Calculations on SmNi2Zn2 (P4/nmm) with PBE yield a unit cell volume (10 atoms) of 165.4 Å³. Calculations on PbSnTe₂ (lead tin telluride) (R3̄m) with PET-OMat-S (machine-learned potential) yield a unit cell volume (hexagonal axes, Z = 6) of 820.1 Å³.